Computed values

[hybrid DFT (HSE06)] BaAgScTe3 (space group Cmcm, No. 63) (remark: with a line 94% as strong at 74 cm⁻¹): frequency of the strongest Raman line in HSE06 = 136 cm⁻¹